DFT results

We ran PET-OMAD-S (machine-learned potential) on PtAuAl2 intermetallic (Fm-3m, no. 225) and found that its volume of the unit cell (Z = 4) is 240.9 Å³.